DFT (LDA) run on Ge2La2S (R-3m) finished: atomic volume = 23.3 Å^3/atom
DFT (r2SCAN) run on FeGa3 (P42/mnm) finished: harmonic average of the effective mass of holes over crystal directions = 1.736 m_0
r²SCAN+rVV10 run on C13H19NO (Cc) finished: carbon 2p occupation number per atom = 3.0, DOS-weighted average of E − E_VBM over occupied C 2p states = -4.21 eV, hydrogen 1s occupation number per atom = 0.7, DOS-weighted average of E − E_VBM over occupied H 1s states = -4.79 eV, oxygen 2p occupation number per atom = 4.8, DOS-weighted average of E − E_VBM over occupied O 2p states = -3.12 eV
r²SCAN+U run on Cu2Mn3O8 (C2/m) finished: rms displacement u_rms of Cu along [100] at T = 298 K = 0.068 Å, rms displacement of Cu along the b axis at 298 K = 0.066 Å, root-mean-square displacement of copper along the c axis at 298 K = 0.080 Å, rms displacement u_rms of Mn along [100] at T = 298 K = 0.064 Å, rms displacement of Mn along the b axis at 298 K = 0.053 Å, root-mean-square displacement of manganese along the c axis at 298 K = 0.055 Å
r²SCAN+U run on Cu2GeNiO4 (P2/m) finished: average Cu Bader charge = 0.59 e, average Ni Bader charge = 1.32 e, average Ge Bader charge = 2.49 e, average O Bader charge = -1.25 e
r²SCAN with HSE06 band edges run on Al4Ba3O9 (P-1), substitutional silicon on the aluminum site (Si_Al), 2i site at (0.26, 0.72, 0.43), under the growth conditions most favorable for the defect (remark: further charges may be stable) finished: energy of formation for net charge +1 with the electron chemical potential at the VBM = -3.15 eV, energy of formation for net charge -1 with the electron chemical potential at the VBM = 7.56 eV
hybrid DFT (HSE06) run on HfLi3Pa3Se8 (R-3m) finished: calculated Eg (direct) = 0.29 eV
hybrid DFT (HSE06) run on MgO (Fm-3m), Al on Mg's site next to a vacancy of Mg finished: ε(2+/+) − Ev = 0.03 eV, Ec − ε(2+/+) = 6.51 eV, ε(+/0) − Ev = 0.46 eV, Ec − ε(+/0) = 6.08 eV, ε(0/-) − Ev = 0.74 eV, Ec − ε(0/-) = 5.80 eV
DFT (r2SCAN) run on HoSn2Zn (P4/nmm) (remark: metallic, and in good metals electrons carry most of the heat) finished: ratio of bulk modulus to shear modulus = 1.96, longitudinal wave speed cL = 3.69 km s⁻¹, transverse elastic wave velocity vt = 2.04 km s⁻¹, average speed of sound = 2.27 km s⁻¹, Debye temp. = 238 K, theoretical minimum κL = 0.54 W/m·K
r²SCAN+rVV10 run on Pbcn Mo2C(101) on Fm-3m Pd(111), fit 3 finished: work of separation = 4.31 J/m², minimum distance across the interface d_min = 2.12 Å, CPD = -1.31 eV
DFT (r2SCAN) run on Ca4InO4Y2 (I4/mmm) finished: crystal density = 4.40 g/cm3, energy above the convex hull of competing phases = 138 meV atom⁻¹, cohesive energy of the solid = 5.11 eV per atom, total DOS at the Fermi energy = 0.25 per eV per atom
PBEsol+DMFT run on Al3CoMn2 (P4/mmm), ε_biax = -1.5% in the (001) plane finished: long-time d-shell moment in the paramagnet (maximum over sites) = 2.245 Bohr magnetons, largest instantaneous d-shell magnetic moment = 2.749 Bohr magnetons
DFT (r2SCAN) run on Cd2Zn3SSe4 (R3m) finished: conduction-band effective mass = 0.12 m_0
DFT (r2SCAN) run on Ag2CdGeS3Se (Cm) finished: Voigt–Reuss–Hill shear modulus = 15.82 GPa, VRH-averaged elastic modulus E = 43.47 GPa, Poisson's ratio (Hill) = 0.374, longitudinal wave velocity of the polycrystalline aggregate = 3.951 km s⁻¹, shear sound speed (polycrystalline) = 1.774 km s⁻¹
DFT (r2SCAN) run on Sr2MgIr4Sb3 (P-4m2) finished: total DOS at the Fermi energy calculated with SOC = 0.59 per eV per atom
hybrid DFT (HSE06) run on diamond-cubic Ge (Fd-3m), As on Ge's site next to interstitial F (remark: shallow levels aren't counted) finished: sole stable charge state q = 0 e
r²SCAN+rVV10 run on AlBa2MnS5 (Cmc21) finished: modulus of the aluminum nuclear quadrupole coupling e²Qq/h = 5.84 MHz, highest pure quadrupole resonance frequency of aluminum = 1.75 MHz
r²SCAN+U run on CaO8SnW2 (C2) finished: atomic volume = 13.7 Å^3/atom
r²SCAN+rVV10 with HSE06 band edges run on Cl6LiNb (R-3), substitutional molybdenum on the niobium site (Mo_Nb) (remark: The perfect crystal gains by a distortion that a defect or a carrier set off in another calculation, so it is probably unstable at 0 K, and these numbers are for the undistorted form) finished: ε(+/0) − Ev = 1.60 eV, Ec − ε(+/0) = 1.53 eV, ε(0/-) − Ev = 2.32 eV, Ec − ε(0/-) = 0.81 eV
MACE-MPA-0 (machine-learned potential) run on Hf3OTa (Pm-3m) finished: lowest ω_opt(Γ) (< 0 if imaginary) = 106.4 cm^-1
DFT (r2SCAN) run on Au4Sn12Sr (Im-3) finished: principal component of the electric field gradient at the strontium site = 0.00 ×10²¹ V/m², principal component of the electric field gradient at the tin site = -7.05 ×10²¹ V/m², η of the EFG at Sn = 0.69
hybrid DFT (HSE06) run on N3SmW (Pna21) (remark: 4f levels left out) finished: calculated Eg (direct) = 1.95 eV
DFT (r2SCAN) run on Ga2SiTi3Zr3 (P-62m) finished: Zr 4d PDOS at EF (states/eV/Zr atom) = 0.98, Ti 3d PDOS at EF (states/eV/Ti atom) = 1.21, Ga 4s PDOS at EF (states/eV/Ga atom) = 0.014, Ga 4p PDOS at EF (states/eV/Ga atom) = 0.20, Si 3p PDOS at EF (states/eV/Si atom) = 0.081
r²SCAN+rVV10 run on C15H13NO (Cc) finished: conduction-band effective mass = 3.00 m_0